First-principles data

C6H20CuMnO16 in P-1 | r²SCAN + SOC | spin part of the magnetisation 0.13 T
Sc6FeIn2 in P-62m | r²SCAN + SOC | spin part of the magnetisation 0.06 T
Co2CuSnGe in Pmma | r²SCAN + SOC | spin part of the magnetisation 0.19 T
CuMnIn4S8 in R3m | r²SCAN + SOC | spin part of the magnetisation 0.16 T